compound, space group, case, theory, result
Pd3Nb6S17Br, Cm, -, OFR2, mean density of states in a window of roughly ±0.4 eV centred on EF 0.181 states/eV per atom
Nb4WC2N3, P3m1, "Si substituting for C (site 2 of 2), 12.5% Si", TASK, mean density of states in a window of roughly ±0.4 eV centred on EF 0.322 states/eV per atom
Sc-Zr-Co-Zn compound ScZrCoZn, F-43m, -, rSCAN, mean density of states in a window of roughly ±0.4 eV centred on EF 0.714 states/eV per atom
Li-Cu-Ni compound LiCu2Ni, P4/mmm, -, DFT-HSE06, mean density of states in a window of roughly ±0.4 eV centred on EF 0.273 states/eV per atom; highest Γ-point phonon frequency of the simulation cell 430.8 1/cm; ΔH_mix relative to LiCu3 (Pm-3m) and LiNi3 (Pm-3m) 32.96 meV atom⁻¹